DFT results

compound & symmetry & system & method & remark & result \\
\hline
Au$_4$Cd$_2$Mg$_2$Ba$_3$ & Imm2 & - & r²SCAN & - & mean distance from Cd to its 10 nearest neighbours 3.224 Å \\
Sr3AuIn3Ge2 & P-62m & - & r²SCAN & - & states at the Fermi level 0.21 per eV per atom \\
ZrCoSn & P-62m & - & r²SCAN & - & Neel temperature 356 K; mean field temperature 527 K; Curie Weiss temperature -215 K; magnon bandwidth 502 meV; fastest magnon speed 96 km/s \\
SnAg$_3$Ba$_4$ & Pmm2 & - & r²SCAN & - & interband ε2 (3 eV) 6.7; interband ε2 (5 eV) 4.5 \\
chalcopyrite silver gallium ditelluride & - & - & BEEF-vdW & without LO-TO splitting & highest zone-center phonon frequency 186 cm⁻¹ \\
monoclinic aluminum orthoniobate & C2/m & magnesium on the aluminum site & r2SCAN with HSE06 band edges & - & zero phonon line (electron capture at charge 0) 4.09 eV; relaxation energy (electron capture at charge 0) 1.25 eV; mean phonon energy (electron capture at charge 0) 72 meV; lower bound on the Huang Rhys factor (electron capture at charge 0) 17.3; classical barrier to nonradiative capture (electron capture at charge 0) 1.60 eV; emission peak if radiative (electron capture at charge 0) 2.83 eV \\
ordered MgIn$_{0.8}$Al$_{0.2}$ & P4/mmm & - & GGA-PBEsol & without LO-TO splitting & highest zone-center phonon frequency 246 cm⁻¹ \\
ordered Hf$_{0.5}$Zr$_{0.5}$O$_2$ & Cmmm & germanium on the zirconium site & HSE & - & transition level above valence band (+2/+1) 0.30 eV; transition level below conduction band (+2/+1) 5.00 eV; transition level above valence band (+1/0) 0.50 eV; transition level below conduction band (+1/0) 4.81 eV; transition level above valence band (0/-2) 3.84 eV; transition level below conduction band (0/-2) 1.46 eV \\